Simulation summary

- Bi4Te3Se3 [R3m]: r2SCAN+D4 cell volume V (hexagonal axes, 30 atoms) 968.7 Å³
- CaTl2Br4 [C2/m]: r2SCAN meta-GGA unit cell volume (14 atoms) 485.5 Å³
- Nb2Ir2GeSi [P21/c]: r2SCAN meta-GGA unit cell volume 364.6 Å³, number of formula units Z 4
- LiSrAlSb2 [P2/m]: r2SCAN meta-GGA unit-cell volume 280.4 Å³, number of formula units Z 2, volume per atom 28.04 Å³